DFT results

| formula | space group | functional | result |
|---|---|---|---|
| R3c BiAlO<sub>3</sub>(11-20)/F-43m AlSb(110) interface | - | r2SCAN+rVV10 | shortest distance across 1.76 Å |
| Ca2CdAs2 | Cmc21 | r2SCAN+rVV10 | elastic constant (C11) 121 GPa; elastic constant (C12) 36.2 GPa; elastic constant (C13) 29.4 GPa; elastic constant (C22) 90.3 GPa; elastic constant (C23) 33.3 GPa; elastic constant (C33) 52.8 GPa |
| triclinic C<sub>12</sub>H<sub>12</sub>N<sub>2</sub>O<sub>2</sub>S<sub>2</sub> | P-1 | r2SCAN + SOC | valence spin splitting 0.00 meV; valence spin splitting coefficient α 0.00 eV Å; conduction spin splitting 0.00 meV; conduction spin splitting coefficient α 0.00 eV Å |
| tetragonal Mn<sub>4</sub>CoGa intermetallic | P4<sub>2</sub>/mmc | r²SCAN | volume 13.5 Å³ per atom |